At the PET-OMAD-S (machine-learned potential) level, SrPdSb in Cmcm shows a volume of the conventional unit cell of 318.9 Å³, a number of formula units Z of 4 and a volume per atom of 26.57 Å³.